First-principles data

Task: estimate the r²SCAN result for YSc2SnC (P4/mmm).
Answer: cell volume V 100.8 Å³, number of atoms in the cell 5 and volume per atom 20.17 Å³

Q: What does MACE-MPA-0 (machine-learned potential) give for Co3Si (Pm-3m)?
A: The cell volume V (Z = 1) is 41.99 Å³.

Q: What does revTPSS give for LaSnO2Br (I4mm)?
A: The cell volume V is 202.1 Å³ and the number of formula units Z is 2.

Task: estimate the r²SCAN-L result for MgLa2HfO6 (R-3).
Answer: cell volume V (hexagonal axes, 30 atoms) 389.8 Å³ and volume per atom 12.99 Å³

Task: estimate the PBE result for Ge4TeSe3 (R3m).
Answer: cell volume V (hexagonal axes, 24 atoms) 601.1 Å³

Task: estimate the PET-OMAD-S (machine-learned potential) result for Ta3Nb3As2P4 (Cm).
Answer: cell volume V (24 atoms) 384.9 Å³

Q: What does r²SCAN give for CaCuIn6 (P4/mmm)?
A: The cell volume V is 200.9 Å³ and the number of atoms in the cell is 8.

Q: What does PBEsol give for AlIn5P4Sb2 (Cm)?
A: The cell volume V (Z = 2) is 653.1 Å³.

Task: estimate the PBE result for Li2CdSnGe2 (R3m).
Answer: cell volume V (hexagonal axes, Z = 3) 401.7 Å³

Task: estimate the HSEsol result for HgCd3Zn8Te12 (P1).
Answer: cell volume V 715.0 Å³ and number of formula units Z 1

Task: estimate the r²SCAN+rVV10 result for C4H (P-3m1).
Answer: cell volume V (Z = 2) 59.20 Å³ and volume per atom 5.920 Å³

Q: What does r²SCAN give for KLa2H2S2 (R-3m)?
A: The cell volume V (hexagonal axes) is 970.6 Å³ and the number of atoms in the cell is 42.